Calculated properties

Task: estimate the r2SCAN meta-GGA result for HfTi₂Ir₃ [#123].
Answer: nearest neighbours (Ti–Ir) 2.64 Å and nearest neighbours (Hf–Ir) 2.89 Å